Simulation summary

r2SCAN meta-GGA run on Al2La3Pd6 (Im-3m) finished: electrons outside the atoms per formula unit = 0.06